formula, symmetry, method, result
AgSbP2Se6, P2_1, HSE06, computed min. direct gap 2.00 eV
BaCu2O2, I4_1/amd, HSE06, computed min. direct gap 2.60 eV; mass density 5.92 g/cm³; formation energy with respect to competing phases -51 meV/atom